Computed values

| Crystal | Symmetry | Case | Functional | Remark | (S²σ/τ)_max at room temperature [×10¹⁰ W/(m K² s)] | (S²σ/τ)_max at T = 600 K [×10¹⁰ W/(m K² s)] | (S²σ/τ)_max at T = 900 K [×10¹⁰ W/(m K² s)] |
|---|---|---|---|---|---|---|---|
| F13 Na5 Zr2 | C2/m, #12 | holes | r2SCAN with spin–orbit coupling | The holes are so heavy that they may hop rather than move in bands, which the calculation assumes | 16 | 17 | 17 |